crystal	space group	functional	result
Ba3CoSi2O8	P-3m1	DFT-r2SCAN	net magnetic moment 0.00 μB per formula unit
Ga3O7P	R3m	r2SCAN+rVV10	total spin moment per formula unit 0.00 μB
TiCr4Se8	P-3m1	mBEEF	net moment per formula unit 11.49 μB
Al2Fe6C	Fm-3m	DFT-r2SCAN	total magnetic moment per formula unit 0.00 μB